According to DFT-r2SCAN, MgInGa6 in P4/mmm has a mean Bader charge (Mg) of 1.56 e, a mean Bader charge (In) of 0.23 e and a mean Bader charge (Ga) of -0.30 e. According to DFT-PBEsol, rhombohedral MgGa2HfO6 in R3 ([11-20] axis strained uniaxially by +2.4%) has a lowest optical phonon at the zone centre (negative if imaginary) of 136.8 cm⁻¹, a mean electronic relative permittivity of 4.344 and a long-wavelength refractive index (mean over directions) of 2.084. At the DFT-r2SCAN level, monoclinic CaCuAs2O7 in P21/c shows an energy above hull of 18 meV/atom, a cohesive energy of 4.58 eV/atom and a density of 4.30 g/cm³. According to DFT-r2SCAN, rhombohedral Sc2Ru3Ga in R-3m has a log moment slope with log volume of 2.08 and a hydrostatic bulk modulus of 165 GPa. According to r2SCAN+rVV10, monoclinic NaAg2ICl8 in P2/m has a hole density of states mass of 7.6 m_e, an effective density of valence states at 300 K of 5.3e+20 per cm³ and a distance to the next valence band of its spin of 0.04 eV. According to r2SCAN+D3(BJ)-ATM, monoclinic In2H2O2SeS in Pm (remark: doubtful: it includes the strain energy of another functional's geometry) has an energy of formation of -1.12 eV per atom. According to r2SCAN+rVV10, orthorhombic MnGa in Cmcm has a density of states within about 0.2 eV of the Fermi level of 0.532 states/eV per atom, a mean Fermi velocity of 5.200 10⁵ m/s, a spin polarisation near the Fermi level of -45.96 % and a largest spin moment on one atom of 3.514 μB. At the DFT-r2SCAN level, hexagonal Ba3SmIr2O9 in P63/mmc shows a site moments without 4f moments (Ir) of 0.18 μB. At the r2SCAN+rVV10 level, rhombohedral Tl4ScPu3S8 in R-3m shows an electron density of states mass of 20 m_e, an effective density of conduction states at 300 K of 2.3e+21 per cm³, a distance to the next conduction band of its spin of 0.00 eV, a hole mass of 35 m_e, a hole density of states mass of 15 m_e and an effective density of valence states at 300 K of 1.4e+21 per cm³. According to r2SCAN+U, rhombohedral Cs2PdPu3O12 in R-3 has a volume of 17.8 Å³ per atom. At the a dielectric-dependent hybrid + spin-orbit coupling level, a CaHfO3/SrSnO3 heterostructure (substrate: GdScO3(001)) shows a hole barrier from the first layer into the second of 0.380 eV, a calculated first layer's gap of 6.71 eV and a calculated second layer's gap of 4.50 eV. According to r2SCAN+rVV10, orthorhombic KLiPuSe3 in Cmcm has a field gradient Vzz (K) of 0.115 ×10²¹ V/m², a field gradient's asymmetry (K) of 0.80, a quadrupole coupling size (K) of 0.168 MHz, a highest NQR line (K) of 0.093 MHz, a field gradient Vzz (Li) of -0.047 ×10²¹ V/m² and a field gradient's asymmetry (Li) of 0.70. According to r2SCAN+rVV10, ZnSbO2Cl in P21/m has a mean Bader basin volume (Zn) of 10.3 Å³, a mean Bader basin volume (Sb) of 18.6 Å³, a mean Bader basin volume (O) of 12.8 Å³ and a mean Bader basin volume (Cl) of 26.1 Å³. According to DFT-r2SCAN, orthorhombic Ni2Al in Pnma has a resistivity times mean free path along worst axis of 9.42 ×10⁻¹⁶ Ω m². At the r2SCAN+rVV10 level, the Re(10-10)/BaGeO3(001) interface, coincidence cell 2 (remark: this method failed a lab check: work of separation) shows a work of separation of 1.52 J/m². According to r2SCAN+rVV10, tetragonal BaGa2Te4 in P4/nbm has an electron density of states mass of 0.24 m_e, an effective density of conduction states at 300 K of 3e+18 per cm³, a distance to the next conduction band of 1.99 eV, a hole mass of 0.74 m_e, a hole density of states mass of 1.8 m_e and an effective density of valence states at 300 K of 5.9e+19 per cm³.